Calculated properties

* orthorhombic Y2PdCuAl4 (Amm2, no. 38), (010) facet, film thickness 8.5 Å: r2SCAN meta-GGA ⟨dNN⟩ 2.634 angstrom, z_max − z_min of the slab's atomic positions 6.404 angstrom, shortest interatomic contact 2.513 angstrom
* tetragonal Nb2NiSi2 (P4/mbm, no. 127): PET-OMat-S (machine-learned potential) atomic volume 15 A^3/atom